Calculated properties

GaRuO4 in P21/c; r2SCAN; largest on-site spin moment (sphere-integrated): 1.40 μ_B; energy of the most stable non-altermagnetic spin configuration with respect to the most stable altermagnetic one: -3.1 meV per magnetic atom
InCoF₅ in C2/c, #15; r2SCAN+U; elastic modulus c11: 191 GPa; elastic modulus c12: 40.6 GPa; elastic modulus c13: 66.4 GPa; elastic modulus c22: 173 GPa; elastic modulus c23: 87.4 GPa; elastic modulus c33: 146 GPa
Ga₂RhLa₅ in Pbam, #55; r2SCAN; lightness in the CIE L*a*b* color space: 80; CIELAB a*: -2; b*: 4; chroma (C*_ab): 4
Ga₂AgPd₂Y in P3̄m1, #164; r2SCAN; ⟨V_Bader⟩(Y): 15.5 Å³; ⟨V_Bader⟩(Pd): 21.3 Å³; ⟨V_Bader⟩(Ag): 17.0 Å³; ⟨V_Bader⟩(Ga): 16.1 Å³
InPt₅As in P4/mmm, #123; r2SCAN; principal EFG component V_zz at the In site: 0.39 ×10²¹ V/m²; indium electric field gradient (EFG) asymmetry parameter: 0.00; modulus of the indium nuclear quadrupole coupling e²Qq/h: 7.19 MHz; highest-frequency In NQR line: 1.20 MHz; principal EFG component V_zz at the As site: 2.53 ×10²¹ V/m²; arsenic electric field gradient (EFG) asymmetry parameter: 0.00
PtSrSeO₆ in P312, #149; r2SCAN; Pugh ratio (K/G): 2.25; longitudinal speed of sound: 5.42 km/s; shear sound velocity: 2.87 km/s; average sound speed v_avg: 3.20 km/s; θ_D: 403 K; minimal lattice thermal conductivity (k_min): 1.1 W/m·K
CdNiCl4 in C2/m; r2SCAN+U+rVV10; V/N: 22.2 Å^3/atom
Sn₄CuRh₃Sr₂ in P4̄m2, #115; r2SCAN; principal EFG component V_zz at the Sr site: 1.96 ×10²¹ V/m²; strontium electric field gradient (EFG) asymmetry parameter: 0.51; modulus of the strontium nuclear quadrupole coupling e²Qq/h: 14.4 MHz; highest-frequency Sr NQR line: 2.36 MHz; principal EFG component V_zz at the Cu site: 2.37 ×10²¹ V/m²; copper electric field gradient (EFG) asymmetry parameter: 0.00
(NH₃OH)₂SiF₆·2H₂O in C2/c, #15; r2SCAN+rVV10; shortest H–O bond length: 0.98 Å; shortest N–H bond length: 1.03 Å; shortest Si–F bond length: 1.69 Å
Au₂Mg₄Y in P4₂/mnm, #136; r2SCAN; average Bader charge of Y: 1.74 e; average Bader charge of Mg: 1.30 e; average Bader charge of Au: -3.47 e
F-43m AlSb(110) on R-3m RbHoSe2(10-14); r2SCAN+rVV10; work of separation per unit area: 0.508 J/m^2; shortest nearest-neighbor distance across the interface: 2.45 Å; interface dipole barrier: 1.32 eV
ThCdF₆ in Fm3̄m, #225; r2SCAN; V/N: 22.1 Å^3/atom